We ran r²SCAN+rVV10 on non-crystalline Si0.91B0.09O0.13N1.21 (remark: a learned potential made the glass) and found that its mean Born effective charge of boron is 2.07 e, its mean Born effective charge of nitrogen is -2.40 e, its mean Born effective charge of oxygen is -2.06 e and its mean Born effective charge of silicon is 3.31 e.
When amorphous Sn42Mg30Zr20Zn8 oxide is calculated with r²SCAN+rVV10 (remark: a learned potential made the glass), the mean Born effective charge of magnesium is 2.14 e, the mean Born effective charge of oxygen is -2.13 e, the mean Born effective charge of tin is 3.97 e, the mean Born effective charge of zinc is 2.20 e and the mean Born effective charge of zirconium is 4.85 e.
When non-crystalline SiO2-P2O5 (molar ratio 88.9:11.1) is calculated with r²SCAN+rVV10 (remark: a learned potential made the glass), the mean Born effective charge of oxygen is -1.56 e, the mean Born effective charge of phosphorus is 3.38 e and the mean Born effective charge of silicon is 3.25 e.
We ran r²SCAN+rVV10 on amorphous Hf54Bi28Si18 oxide (remark: a learned potential made the glass) and found that its mean Born effective charge of bismuth is 4.13 e, its mean Born effective charge of hafnium is 4.97 e, its mean Born effective charge of oxygen is -2.42 e and its mean Born effective charge of silicon is 3.59 e.
When non-crystalline HfO2-Y2O3 (molar ratio 93.6:6.4) is calculated with r²SCAN+rVV10 (remark: a learned potential made the glass), the mean Born effective charge of hafnium is 4.94 e, the mean Born effective charge of oxygen is -2.48 e and the mean Born effective charge of yttrium is 3.95 e.
When non-crystalline Al2O3-HfO2-SiO2 (molar ratio 61.3:24.2:14.5) is calculated with r²SCAN+rVV10 (remark: a learned potential made the glass), the mean Born effective charge of aluminum is 2.84 e, the mean Born effective charge of hafnium is 4.54 e, the mean Born effective charge of oxygen is -1.92 e and the mean Born effective charge of silicon is 3.26 e.
We ran r²SCAN+rVV10 on non-crystalline Se41As33Sb26 (remark: a learned potential made the glass) and found that its mean Born effective charge of arsenic is 0.25 e, its mean Born effective charge of antimony is 2.86 e and its mean Born effective charge of selenium is -2.02 e.
We ran r²SCAN+rVV10 on non-crystalline O66.67Ti33.33 (remark: a learned potential made the glass) and found that its mean Born effective charge of oxygen is -2.70 e and its mean Born effective charge of titanium is 5.39 e.
We ran r²SCAN+rVV10 on non-crystalline Si0.308N0.434H0.258 (2.3 g/cm3) (remark: a learned potential made the glass) and found that its mean Born effective charge of hydrogen is 0.08 e, its mean Born effective charge of nitrogen is -2.17 e and its mean Born effective charge of silicon is 2.98 e.
When non-crystalline Al2O3-HfO2-Y2O3 (molar ratio 37.6:49.6:12.8) is calculated with r²SCAN+rVV10 (remark: a learned potential made the glass), the mean Born effective charge of aluminum is 2.87 e, the mean Born effective charge of hafnium is 4.68 e, the mean Born effective charge of oxygen is -2.18 e and the mean Born effective charge of yttrium is 3.74 e.
We ran r²SCAN+rVV10 on non-crystalline As40S60 (remark: a learned potential made the glass) and found that its mean Born effective charge of arsenic is 1.99 e and its mean Born effective charge of sulfur is -1.33 e.
We ran r²SCAN+rVV10 on non-crystalline Te67Ge26Si7 (remark: a learned potential made the glass) and found that its mean Born effective charge of germanium is 1.98 e, its mean Born effective charge of silicon is 2.02 e and its mean Born effective charge of tellurium is -0.98 e.